[GGA-PBEsol] HfTiO4 in Pmc21, neutral Hf vacancy, 24-atom cell: average outward movement of the atoms coordinating the defect site = -0.254 angstrom, maximum host-atom displacement = 1.766 angstrom
[r²SCAN] Hf₂Ti₄C₃N₃ in P1, #1, neutral Ti_Hf center (next to 4 C and 2 N), periodic cell with 24 atoms: average outward movement of the atoms coordinating the defect site = -0.041 angstrom, maximum host-atom displacement = 0.047 angstrom
[r2SCAN+rVV10] Pt₃S₂Se₄ in C2/m, #12, neutral Se_S center, periodic cell with 27 atoms: average outward movement of the atoms coordinating the defect site = 0.013 angstrom, maximum host-atom displacement = 0.041 angstrom
[LDA] Ba2SrTi3O9 in P4mm, neutral Ti vacancy (site 2 of 3), 30-atom cell: average outward movement of the atoms coordinating the defect site = 0.117 angstrom, maximum host-atom displacement = 0.201 angstrom